Computed values

zinc-blende gallium(III) arsenide, ($\mathrm{Ga_{As}}$ + $\mathrm{H_{i}}$) complex; r²SCAN; (0/+) donor level above the valence band: -0.04 eV; acceptor ionization energy (−/0): 0.26 eV
orthorhombic Mg$_{2}$CdSc$_{6}$Hg$_{3}$ [Cmmm]; GGA-PBEsol; lowest Γ-point phonon frequency excluding acoustic modes (imaginary reported as negative): 30.24 cm⁻¹
trigonal TiMo$_{2}$C$_{2}$ [P-3m1], (10-11) face; GGA-PBEsol; E$_{surf}$: 2.6 J m⁻²
orthorhombic YFe$_{2}$Al$_{3}$ [Cmcm]; r²SCAN; electric field gradient V$_{zz}$ at Y: -8.96 ×10²¹ V/m²; (V$_{xx}$ − V$_{yy}$)/V$_{zz}$ at the Y site: 0.10; electric field gradient V$_{zz}$ at Fe: -3.52 ×10²¹ V/m²; (V$_{xx}$ − V$_{yy}$)/V$_{zz}$ at the Fe site: 0.08
UPb₂Li₃S₆ [No. 12]; r²SCAN; distance to the convex hull: 12 meV/atom; E$_{coh}$ per atom: 4.07 eV atom⁻¹; mass density: 5.32 g cm⁻³; spin-orbit-corrected formation energy per atom: -1.239 eV atom⁻¹
calcite-type magnesium carbonate, $\mathrm{N_{O}}$ center, in the growth that favours it most; r2SCAN with HSE06 band edges (remark: further charges may be stable); formation energy E$_{f}$ of the defect with charge 0 for a Fermi level at the top of the valence band: 2.88 eV; formation energy E$_{f}$ of the defect with charge -1 for a Fermi level at the top of the valence band: 6.46 eV
CuZnCl3 [Cmc21]; PET-MAD-S 1.6+D3(BJ) (machine-learned potential); lowest Γ-point phonon frequency excluding acoustic modes (imaginary reported as negative): -64.88 cm⁻¹
SrPt3Ga4 [P4/mmm]; GGA-PBEsol; room-temperature resistivity: 19 μΩ cm
tetragonal germania (GeO$_{2}$) [I4/m]; HSE; calculated energy gap: 5.0 eV [observed: GeO2 (amorphous): optical gap = 5.63 eV]
trigonal RbIrSbO$_{6}$ [P312]; r²SCAN; ΔE$_{f}$: -1.2 eV atom⁻¹
rhombohedral rubidium hexafluorobromate(V) (RbBrF$_{6}$) [R-3m], (11-20) face, 11.7 Å film; SCAN (remark: doubtful: it includes the strain energy of another functional's geometry); E$_{surf}$: 0.1 J m⁻²
non-crystalline S$_{0.63}$Se$_{0.24}$P$_{0.13}$; r2SCAN+rVV10 (remark: a learned potential made the glass; this method failed its lab check; its conductivities tend to be low); Allen-Feldman thermal conductivity at 600 K: 0.141 W/(m·K)
orthorhombic Y$_{2}$Pd$_{5}$Ga$_{4}$ [Fmmm]; r²SCAN; plasma frequency: 3.70 eV; rms Fermi velocity ⟨v_F²⟩^(1/2): 4.22 ×10⁵ m/s; ρ$_{0}$ × λ: 16.5 ×10⁻¹⁶ Ω m²; ω$_{p}$,min: 2.92 eV; highest plasma frequency ω$_{p}$ in any direction: 4.81 eV; ρλ product along the best axis: 11.2 ×10⁻¹⁶ Ω m²
monoclinic ZnSc$_{8}$Hf$_{4}$Zr$_{2}$N$_{15}$ [C2/m]; r²SCAN; cell volume per atom: 11 Å3/atom
triclinic Sr$_{3}$Ga$_{4}$O$_{9}$ [P-1]; r²SCAN; main Raman peak position: 649 cm⁻¹; % of total integrated Raman intensity in the dominant peak: 7; scattering efficiency of the strongest Raman-active phonon: 15 ×10⁻⁹ per cm per sr; summed Raman efficiency ΣS_i (all peaks): 220 ×10⁻⁹ per cm per sr; directionally averaged high-frequency permittivity: 3.12
hexagonal LuMn$_{6}$Ge$_{6}$ [P6/mmm]; r²SCAN; size of the Mn NMR quadrupolar coupling C$_{Q}$: 36.0 MHz; highest nuclear quadrupole resonance frequency of manganese: 10.0 MHz
monoclinic V$_{2}$AtCl$_{5}$ [Pm]; r2SCAN+U+rVV10 shifted to the HSE06 gap; refractive index extrapolated to infinite wavelength: 2.10; ε$_{inf}$: 4.40; refractive index at 589 nm: 2.57; long-wavelength refractive-index anisotropy: 0.253; Δn(589 nm): 0.824; E$_{onset}$ (direct absorption, α = 1/μm): 2.06 eV
rhombohedral BaNb$_{2}$V$_{2}$O$_{11}$ [R-3m], $\mathrm{v_{O}}$ center, site 9d at 0.5 0 0.5; HSE (remark: further charges may be stable; By its imaginary polar vibration the perfect crystal would distort at 0 K, and these numbers are for the undistorted form); (+/2+) double donor level above the valence band: 3.58 eV; (+/2+) double donor level below the conduction band: 0.00 eV; (0/+) donor level above the valence band: 3.58 eV; donor ionization energy (0/+): 0.00 eV
monoclinic V$_{6}$AuGa [C2/m]; r²SCAN; V 3d orbital occupancy per atom: 4.0; barycentre of the filled part of the V 3d band referenced to the Fermi energy: -1.47 eV; Au 5d orbital occupancy per atom: 9.4; barycentre of the filled part of the Au 5d band referenced to the Fermi energy: -6.12 eV; Ga 4s orbital occupancy per atom: 1.2; barycentre of the filled part of the Ga 4s band referenced to the Fermi energy: -7.65 eV
cubic CrCd$_{3}$ [Pm-3m]; GGA-PBEsol (remark: not the ground state); lowest Γ-point phonon frequency excluding acoustic modes (imaginary reported as negative): 92.52 cm⁻¹
BaSiS3 [C2/c], at 300 K; r2SCAN+rVV10; median mean free path of heat-carrying phonons: 49 nm; median velocity of the phonons responsible for heat conduction: 2.0 km/s; median heat-carrier lifetime: 20 ps
CaMg2I6 [C2/m]; r2SCAN shifted to the HSE06 gap+SOC; E$_{onset}$ (direct absorption, α = 1/μm): 4.27 eV; calculated absorption onset relative to the band gap: 0.12 eV; E$_{onset}$ (direct absorption, α = 10/μm): 5.00 eV; direct optical absorption coefficient α at λ = 589 nm: 0.00 per μm; maximum theoretical PV efficiency for a 0.5-micrometer-thick absorber (direct absorption only): 0.0 %
monoclinic In$_{7}$GaAs$_{4}$Bi$_{4}$ [Pm], +1% uniaxial strain along [010]; GGA-PBEsol; ΔE vs. the undeformed cell: 0.371 meV/atom; σ (uniaxial, tension positive): 0.361 GPa
tetragonal Sc$_{2}$MoGa$_{5}$ [I4mm]; r²SCAN; interband imaginary permittivity ε″ at 3 eV: 21; interband imaginary permittivity ε″ at 5 eV: 12